HSE06 gives dolomite-type MgCd(CO3)2 (space group R-3) a net magnetic moment of 0.00 μB/formula unit.